monoclinic BaNi2HfO6 (#12); r2SCAN+U; computed E_g^dir 0.12 eV
Ba3TeSe2 (Immm); HSE06 hybrid DFT; computed E_g^dir 2.77 eV; computed electronic band gap E_g with SOC included 2.29 eV; computed smallest direct gap including spin–orbit coupling (SOC) 2.56 eV
tetragonal SrThP2S8 (#135); HSE06 hybrid DFT; computed E_g^dir 3.37 eV; computed electronic band gap E_g with SOC included 3.35 eV; computed smallest direct gap including spin–orbit coupling (SOC) 3.35 eV
orthorhombic Li2PaSe3 (#71); HSE06 hybrid DFT; computed E_g^dir 2.01 eV